| Compound | Space group | Functional | Result |
|---|---|---|---|
| orthorhombic BaPbO3 | - | SevenNet-l3i5 (machine-learned potential) | unit cell volume 330.6 Å³; number of atoms in the cell 20 |
| triclinic InGaBi2O8 | P-1 | DFT-LDA | unit cell volume (12 atoms) 151.0 Å³; volume per atom 12.59 Å³ |
| orthorhombic MgCd2S3 | Cmc21 | HSE06 hybrid DFT | unit cell volume 588.2 Å³; number of atoms in the cell 24 |
| orthorhombic BaSrRu2O6 | Imm2 | MACE-MPA-0 (machine-learned potential) | unit cell volume (20 atoms) 260.2 Å³; volume per atom 13.01 Å³ |
| NdAlO3 | R-3c | r2SCAN meta-GGA | unit cell volume (hexagonal axes, 30 atoms) 318.3 Å³; volume per atom 10.61 Å³ |
| Al7BSb8 | Imm2 | PET-OMat-S (machine-learned potential) | unit cell volume (32 atoms) 965.7 Å³ |
| Tl2OsCl4F2 | C2/m | r2SCAN+rVV10 | unit cell volume 405.5 Å³; number of atoms in the cell 18 |
| monoclinic CsBr2 | C2/m | r2SCAN+D3(BJ)-ATM+SOC | unit cell volume (12 atoms) 524.4 Å³; volume per atom 43.70 Å³ |